Calculated properties

When HfPtSi (Pnma) is calculated with r2SCAN, the 11 component of the elastic stiffness tensor in Voigt notation is 318 GPa, the 12 component of the elastic stiffness tensor in Voigt notation is 149 GPa, the 13 component of the elastic stiffness tensor in Voigt notation is 133 GPa, the 22 component of the elastic stiffness tensor in Voigt notation is 312 GPa, the 23 component of the elastic stiffness tensor in Voigt notation is 141 GPa and the 33 component of the elastic stiffness tensor in Voigt notation is 381 GPa.